Task: estimate the DFT-r2SCAN result for BaCF (space group C2/m).
Answer: convex hull distance ΔE_hull 28 meV atom⁻¹, energy of cohesion 5.64 eV/atom and theoretical density 4.33 g/cm³

Task: estimate the DFT-r2SCAN result for AcCd2F8K (space group I-4m2, #119).
Answer: convex hull distance ΔE_hull 63 meV atom⁻¹, energy of cohesion 4.34 eV/atom, theoretical density 5.82 g/cm³ and E_form (SOC) -3.212 eV/atom

Task: estimate the r2SCAN+U result for Cu3MnO12Se4 (space group P-1, #2).
Answer: convex hull distance ΔE_hull 26 meV atom⁻¹ and theoretical density 5.29 g/cm³

Q: What does DFT-r2SCAN give for Er4(Te4O10)(SO4)4 (space group P-1) (remark: 4f levels left out)?
A: The convex hull distance ΔE_hull is 0.0 meV atom⁻¹, the theoretical density is 5.09 g/cm³ and the E_form (SOC) is -2.113 eV/atom.

Q: What does r2SCAN+rVV10 give for Se2SrTe (space group Pmn21, #31)?
A: The convex hull distance ΔE_hull is 71 meV atom⁻¹, the energy of cohesion is 3.61 eV/atom, the theoretical density is 4.93 g/cm³ and the E_form (SOC) is -1.144 eV/atom.

Task: estimate the r2SCAN+rVV10 result for Na2SnTe4Th (space group P2/m, #10).
Answer: convex hull distance ΔE_hull 18 meV atom⁻¹, energy of cohesion 3.83 eV/atom, theoretical density 5.74 g/cm³ and E_form (SOC) -1.061 eV/atom

Q: What does DFT-r2SCAN give for F4KPu (space group P4/mmm, #123)?
A: The convex hull distance ΔE_hull is 10 meV atom⁻¹, the energy of cohesion is 5.06 eV/atom, the theoretical density is 6.02 g/cm³ and the E_form (SOC) is -3.758 eV/atom.

Q: What does DFT-r2SCAN give for F7K2Te (space group C2/c, #15)?
A: The convex hull distance ΔE_hull is 69 meV atom⁻¹, the energy of cohesion is 3.52 eV/atom, the theoretical density is 3.42 g/cm³ and the E_form (SOC) is -2.501 eV/atom.

Task: estimate the DFT-r2SCAN result for BaCa2In6O12 (space group P-6).
Answer: convex hull distance ΔE_hull 0.0 meV atom⁻¹, energy of cohesion 4.84 eV/atom and theoretical density 6.60 g/cm³

Task: estimate the r2SCAN+rVV10 result for GdInPo2 (space group R-3m).
Answer: convex hull distance ΔE_hull 21 meV atom⁻¹, energy of cohesion 3.83 eV/atom, theoretical density 8.00 g/cm³ and E_form (SOC) -0.780 eV/atom

Task: estimate the r2SCAN+rVV10 result for K2Mg2SbP (space group P4mm).
Answer: convex hull distance ΔE_hull 29 meV atom⁻¹, energy of cohesion 2.72 eV/atom, theoretical density 2.77 g/cm³ and E_form (SOC) -0.749 eV/atom

Task: estimate the r2SCAN+U result for FeNpO8Sc2 (space group Cmmm, #65).
Answer: convex hull distance ΔE_hull 89 meV atom⁻¹, theoretical density 5.80 g/cm³ and E_form (SOC) -3.002 eV/atom